HSE run on stillwellite-type SrBPO₅ finished: calculated band gap = 7.4 eV
HSE run on monoclinic RbK₂Na₃Br₆ in C2/m finished: calculated least direct gap = 5.47 eV, calculated band gap with spin-orbit coupling = 5.29 eV, calculated least direct gap with spin-orbit coupling = 5.29 eV
HSE run on monoclinic C₁₇H₁₀Br₂F₂N₆ in P2₁/m finished: calculated band gap = 3.6 eV
r²SCAN run on rhombohedral La₄Ag₂AuIn in R-3m finished: elastic constant (C11) = 77.5 GPa, elastic constant (C12) = 52.7 GPa, elastic constant (C13) = 42.1 GPa, elastic constant (C33) = 90.9 GPa, elastic constant (C44) = 16.1 GPa, elastic constant (C14) = -4.1 GPa